First-principles data

| formula | symmetry | functional | remark | result |
|---|---|---|---|---|
| Mg8Pt2Au | C2/m | r2SCAN meta-GGA | metallic, and in good metals electrons carry most of the heat | bulk-to-shear modulus ratio 2.39; longitudinal sound velocity 3.98 km/s; shear sound velocity 2.06 km/s; mean sound velocity vm 2.31 km/s; ΘD 258 K; minimum lattice contribution to the thermal conductivity 0.63 W m⁻¹ K⁻¹ |
| (101) BeThN2 surface | I-42d | r2SCAN meta-GGA | perhaps lowered by a distortion | surface energy 0.25 J/m2 |